Q: What does r2SCAN+rVV10 give for Se₄Te (Cc) (remark: elastically unstable)?
A: The stiffness matrix element C46 is -4.1 GPa.

Task: estimate the r2SCAN result for calcium scandate (Cmcm).
Answer: stiffness matrix element C44 104 GPa, stiffness matrix element C55 58.4 GPa and stiffness matrix element C66 90.3 GPa

Q: What does r2SCAN give for Al₂Au₃Ba (Cmcm)?
A: The stiffness matrix element C11 is 120 GPa, the stiffness matrix element C12 is 76.0 GPa, the stiffness matrix element C13 is 53.8 GPa, the stiffness matrix element C22 is 105 GPa, the stiffness matrix element C23 is 59.9 GPa and the stiffness matrix element C33 is 123 GPa.

Task: estimate the r2SCAN result for Cu₄F₁₂Sr (Im3̄).
Answer: stiffness matrix element C11 121 GPa, stiffness matrix element C12 4.4 GPa and stiffness matrix element C44 36.1 GPa

Task: estimate the r2SCAN+rVV10 and r2SCAN result for ordered MgTe₀.₇₅S₀.₂₅ (Pmn2₁).
Answer: stiffness matrix element C11 64.0 GPa, stiffness matrix element C12 36.3 GPa, stiffness matrix element C13 30.3 GPa, stiffness matrix element C22 63.5 GPa, stiffness matrix element C23 30.2 GPa and stiffness matrix element C33 68.9 GPa

Q: What does r2SCAN+rVV10 give for C₃H₈O₆P₂Zn (P2₁/c)?
A: The stiffness matrix element C11 is 54.1 GPa, the stiffness matrix element C12 is 30.4 GPa, the stiffness matrix element C13 is 21.3 GPa, the stiffness matrix element C22 is 39.1 GPa, the stiffness matrix element C23 is 13.5 GPa and the stiffness matrix element C33 is 55.9 GPa.

Task: estimate the r2SCAN+U result for ZnFeF5 (P21/c).
Answer: stiffness matrix element C11 48.3 GPa, stiffness matrix element C12 23.2 GPa, stiffness matrix element C13 -3.5 GPa, stiffness matrix element C22 91.2 GPa, stiffness matrix element C23 7.3 GPa and stiffness matrix element C33 88.8 GPa

Task: estimate the r2SCAN+U result for 6H-BaCrO₃.
Answer: stiffness matrix element C11 266 GPa, stiffness matrix element C12 96.8 GPa, stiffness matrix element C13 77.3 GPa, stiffness matrix element C33 310 GPa and stiffness matrix element C44 62.3 GPa